| crystal | symmetry | system | theory | remark | result |
|---|---|---|---|---|---|
| C16H16Cl4N2O6U | #2 | - | r2SCAN+rVV10 | - | energy above hull 194 meV/atom; cohesive energy 5.00 eV/atom; density 2.24 g/cm³; formation energy with spin-orbit coupling -0.584 eV/atom |
| a-Ge–Te (17 at.% Ge and 83 at.% Te) | - | - | r2SCAN+rVV10 | a learned potential made the glass; its conductivities tend to be high | Cahill-Pohl minimum thermal conductivity at 300 K 0.23 W/(m K); Cahill-Pohl minimum thermal conductivity at high temperature 0.23 W/(m K); longitudinal speed of sound 2.14 km/s; transverse speed of sound 1.16 km/s |
| Mg8Ir2Zn | #12 | - | r2SCAN | - | mean Bader charge (Mg) 1.46 e; mean Bader charge (Ir) -4.53 e; mean Bader charge (Zn) -2.65 e |
| TaVPd6 | #123 | - | r2SCAN + SOC | - | magnetic anisotropy constant 0.45 MJ/m³; magnetic anisotropy energy 0.34 meV per magnetic atom |
| La2Rh4GeAs3 | #115 | - | r2SCAN | - | states at the Fermi level per eV per atom of its element (As 4p) 0.35 |
| GaTe | R3m | at 600 K | r2SCAN+rVV10 | - | median free path (heat carriers) 46 nm; median speed (heat carriers) 1.8 km/s; median lifetime (heat carriers) 22 ps |
| InSb2Se2S2Cl | #12 | - | HSE06 | - | calculated band gap 1.88 eV |
| K3VO3S | P21/m | holes | HSE06 + SOC | The holes are so heavy that they may hop rather than move in bands, which the calculation assumes | Seebeck coefficient at 900 K (doping 1e+18 per cm³) 812 μV/K; Seebeck coefficient at 900 K (doping 1e+19 per cm³) 613 μV/K; Seebeck coefficient at 900 K (doping 1e+20 per cm³) 414 μV/K; Seebeck coefficient at 900 K (doping 1e+21 per cm³) 213 μV/K |
| Mn4Co2GeSi | #115 | - | r2SCAN | - | plasma frequency 2.24 eV; rms Fermi velocity 3.16 ×10⁵ m/s; resistivity times mean free path 34.7 ×10⁻¹⁶ Ω m²; lowest plasma frequency 2.22 eV; highest plasma frequency 2.27 eV; resistivity times mean free path along best axis 34.5 ×10⁻¹⁶ Ω m² |
| Sr4Te3 | #166 | uniaxial [11-20] strain of +1% | PET-MAD-S 1.6 (machine-learned potential) | - | lowest optical phonon at the zone centre (negative if imaginary) 36.41 cm⁻¹ |
| LiAl2(OH)6Cl layered double hydroxide | - | - | r2SCAN+rVV10 | - | quadrupole coupling size (Al) 0.489 MHz; highest NQR line (Al) 0.147 MHz; field gradient Vzz (O) 11.9 ×10²¹ V/m²; field gradient's asymmetry (O) 0.48; quadrupole coupling size (O) 7.38 MHz; highest NQR line (O) 2.13 MHz |
| Rb2PtF6 | #225 | - | PBEsol | - | lowest optical phonon at the zone centre (negative if imaginary) 50.86 cm⁻¹ |